DFT results

glassy Hf0.5Nb0.37Ta0.13O2.25 / r2SCAN+rVV10 (remark: a learned potential made the glass) / phonon entropy at room temperature: 2.41 k_B per atom / zero-point energy per atom: 70.3 meV/atom
glassy Ti0.51Al0.31Nb0.18O1.94 / r2SCAN+rVV10 (remark: a learned potential made the glass) / phonon entropy at room temperature: 1.94 k_B per atom / zero-point energy per atom: 79.1 meV/atom
amorphous Ni32Fe30Ta20P18 / r²SCAN (remark: a learned potential made the glass) / phonon entropy at room temperature: 3.67 k_B per atom / zero-point energy per atom: 37.2 meV/atom
glassy Si0.71Na0.19Al0.1O1.67 / r2SCAN+rVV10 (remark: a learned potential made the glass; the cells have voids) / phonon entropy at room temperature: 1.89 k_B per atom / zero-point energy per atom: 97.1 meV/atom
glassy Ta0.83Al0.17O2.33 / r2SCAN+rVV10 (remark: a learned potential made the glass) / phonon entropy at room temperature: 2.36 k_B per atom / zero-point energy per atom: 74.4 meV/atom
melt-quenched amorphous Fe0.71B0.23C0.06 / r²SCAN (remark: a learned potential made the glass) / phonon entropy at room temperature: 2.73 k_B per atom / zero-point energy per atom: 54.5 meV/atom
amorphous Si59Al31Ca10 oxide / r2SCAN+rVV10 (remark: a learned potential made the glass) / phonon entropy at room temperature: 1.78 k_B per atom / zero-point energy per atom: 97.3 meV/atom
melt-quenched amorphous W-Zr (25 at.% Zr, balance W) / r²SCAN (remark: a learned potential made the glass; some cells are partly ordered) / phonon entropy at room temperature: 4.58 k_B per atom / zero-point energy per atom: 25.6 meV/atom
glassy silicon calcium oxynitride (Ca/(Si+Ca) = 0.16, N/(N+O) = 0.18) / r2SCAN+rVV10 (remark: a learned potential made the glass) / phonon entropy at room temperature: 1.70 k_B per atom / zero-point energy per atom: 100 meV/atom
amorphous La82Hf18 oxide / r2SCAN+rVV10 (remark: a learned potential made the glass) / phonon entropy at room temperature: 3.12 k_B per atom / zero-point energy per atom: 50.7 meV/atom
melt-quenched amorphous Co0.74B0.21Cr0.05 / r²SCAN (remark: a learned potential made the glass) / phonon entropy at room temperature: 2.99 k_B per atom / zero-point energy per atom: 49.0 meV/atom
glassy Te0.37S0.27Se0.23Sb0.13 / r2SCAN+rVV10 (remark: a learned potential made the glass) / phonon entropy at room temperature: 5.32 k_B per atom / zero-point energy per atom: 24.5 meV/atom
melt-quenched amorphous Fe0.59B0.32Co0.09 / r²SCAN (remark: a learned potential made the glass) / phonon entropy at room temperature: 2.66 k_B per atom / zero-point energy per atom: 57.1 meV/atom
glassy hafnium aluminum oxynitride (Al/(Hf+Al) = 0.36, N/(N+O) = 0.21) / r2SCAN+rVV10 (remark: a learned potential made the glass) / phonon entropy at room temperature: 2.19 k_B per atom / zero-point energy per atom: 75.3 meV/atom